{"formula": "Ac2HfN2Te2", "sg": "I4/mmm, no. 139", "xc": "revTPSS", "remark": "doubtful", "average electron effective mass [m_0]": 0.29}